rev-vdW-DF2 predicts that Zn2SiGeSb4 [I-4] has a unit cell volume of 467.9 Å³ and a number of atoms in the cell of 16. r²SCAN predicts that tetragonal Li4AgAuSb2 [P-4m2] has a unit cell volume of 142.8 Å³, a number of atoms in the cell of 8 and a volume per atom of 17.85 Å³. HSE06 gives orthorhombic Cu2SiS3 [Imm2] a unit cell volume of 213.7 Å³ and a number of atoms in the cell of 12. r²SCAN predicts that scheelite-type KReO4 has a unit cell volume (24 atoms) of 406.1 Å³. r²SCAN predicts that alpha-ThC2 has a unit cell volume (12 atoms) of 188.0 Å³. PBE gives tetragonal Ba2TiPbO6 [P4/mmm] a unit cell volume of 146.7 Å³ and a number of atoms in the cell of 10. r²SCAN+rVV10 predicts that monoclinic PdCrSe3 [P2_1/c] has a unit cell volume (20 atoms) of 384.0 Å³ and a volume per atom of 19.20 Å³. PET-OMat-S+D3(BJ) (machine-learned potential) gives trigonal MgZn3O4 [P3m1] a unit cell volume of 96.61 Å³ and a number of formula units Z of 1. MACE-MPA-0 (machine-learned potential) gives tetragonal Ta4RuNi [I422] a unit cell volume of 196.4 Å³, a number of formula units Z of 2 and a volume per atom of 16.37 Å³. PBEsol predicts that CaPd2As2 [I4/mmm] has a unit cell volume (10 atoms) of 185.7 Å³. SevenNet-l3i5 (machine-learned potential) predicts that orthorhombic Mg4La2PdPt [Amm2] has a unit cell volume (16 atoms) of 381.5 Å³. r²SCAN predicts that Cu2CdSiSTe2Se [Cm] has a unit cell volume (16 atoms) of 387.1 Å³ and a volume per atom of 24.20 Å³. PBEsol gives tetragonal PuB6 [P4/mmm] a unit cell volume (7 atoms) of 67.70 Å³. PBEsol predicts that CdZnS2 [P-4m2] has a unit cell volume of 88.57 Å³ and a number of atoms in the cell of 4. r²SCAN gives Sr3LaPt2 [C2/m] a unit cell volume (Z = 4) of 868.1 Å³ and a volume per atom of 36.17 Å³. r²SCAN gives trigonal WSi2C3 [P3m1] a unit cell volume (6 atoms) of 67.11 Å³. r²SCAN predicts that Sr2Cu2HfSe5 [C2/m] has a unit cell volume (20 atoms) of 468.1 Å³. HSE12s predicts that tetragonal LaCuP [I4_1md] has a unit cell volume of 242.4 Å³ and a number of formula units Z of 4. r²SCAN gives EuBi2 [I41/amd] a unit cell volume (24 atoms) of 769.0 Å³. PET-OMat-S (machine-learned potential) gives tetragonal MnCu4ZnAl2 [P4/mmm] a unit cell volume of 104.2 Å³ and a number of atoms in the cell of 8. SevenNet-l3i5 (machine-learned potential) predicts that Ni4Sn3Sb [Cm] has a unit cell volume (Z = 2) of 279.0 Å³. PBE gives cubic Hf3N4 [Fd-3m] a unit cell volume of 753.0 Å³, a number of formula units Z of 8 and a volume per atom of 13.45 Å³. PET-OMAD-S (machine-learned potential) gives rhombohedral ZrTi2Nb2N5 [R3m] a unit cell volume (hexagonal axes, Z = 3) of 308.2 Å³ and a volume per atom of 10.27 Å³. MEAM (force field) gives orthorhombic CoFe [Imma] a unit cell volume (8 atoms) of 92.45 Å³ and a volume per atom of 11.56 Å³. PBEsol predicts that hexagonal HfTiN2 [P-6m2] has a unit cell volume of 41.52 Å³ and a number of formula units Z of 1. PBEsol gives chalcopyrite AgAlSe2 a unit cell volume (16 atoms) of 384.8 Å³ and a volume per atom of 24.05 Å³. r²SCAN+rVV10 predicts that BaZnBiSb [I4/mmm] has a unit cell volume of 491.8 Å³ and a number of atoms in the cell of 16. r²SCAN+rVV10 predicts that trigonal NbSn2S6 [P-31m] has a unit cell volume of 203.3 Å³ and a number of atoms in the cell of 9. r²SCAN gives hexagonal Pt4GeSi [P-6m2] a unit cell volume of 92.09 Å³ and a number of formula units Z of 1. PET-MAD-S 1.6 (machine-learned potential) predicts that monoclinic Nb3C2 [C2/m] has a unit cell volume of 264.5 Å³, a number of formula units Z of 4 and a volume per atom of 13.22 Å³. r²SCAN gives monoclinic GeSiO4 [P2_1] a unit cell volume of 173.2 Å³ and a number of formula units Z of 2. r²SCAN gives hexagonal DyCdGa [P6_3mc] a unit cell volume of 132.8 Å³ and a number of atoms in the cell of 6.